At the r²SCAN level, Ta3NbC (C2/m) shows a volume of 16 Å³ per atom.
According to r²SCAN, K3Hg4 (No. 71) has an absorption of a small sphere in water (400 to 700 nm) of 25 μm²/μm³ and an absorption of a small sphere in water (700 to 1350 nm) of 26 μm²/μm³.